Y2O2(O2) (space group C2/m) by DFT (r2SCAN) -> incompressibility 149 GPa
scandium(III) telluride (space group Fddd), at T = 300 K by r2SCAN+rVV10 -> phonon frequency below which 50% of the heat is carried 35 cm^-1, phonon frequency below which 90% of the heat is carried 82 cm^-1